DFT results

- tetragonal silver indium sulfide, substitutional tin impurity at the indium site (SnIn), under the most favorable growth conditions for the defect: r2SCAN with HSE06 band edges (remark: further charges may be stable) formation energy at the VBM for charge state +1 -0.62 eV, formation energy at the VBM for charge state -1 2.55 eV
- tetragonal BeZnSn2As4 (No. 82), substitutional antimony impurity at the tin site (SbSn), Wyckoff position 2d (0, 0.5, 0.75), growth conditions most favorable for the defect: r2SCAN with HSE06 band edges formation energy at the VBM for charge state +1 0.16 eV, formation energy at the VBM for charge state 0 1.04 eV
- triclinic C19H13BrO3S (No. 2), substitutional chlorine impurity at the oxygen site (ClO), 2i site, fractional coordinates 0.25, 0.84, 0.4, in equilibrium with the competing phases the host would decompose into: r2SCAN+rVV10 with HSE06 band edges formation energy at the VBM for charge state +1 1.25 eV, formation energy at the VBM for charge state 0 1.78 eV, formation energy at the VBM for charge state -1 3.32 eV
- BeZnGe2As4 (I-4), Be on Ge's site, site 2b at 0 0 0.5, in the growth that favours it most: r2SCAN with HSE06 band edges (remark: further charges may be stable) formation energy at the VBM for charge state 0 1.28 eV, formation energy at the VBM for charge state -1 1.31 eV, formation energy at the VBM for charge state -2 1.41 eV